compound & space group & theory & conventional cell volume (11 atoms) [Å³] \\
\hline
Cu$_{5}$In$_{6}$ & P4/mmm & PBE & 208.4 \\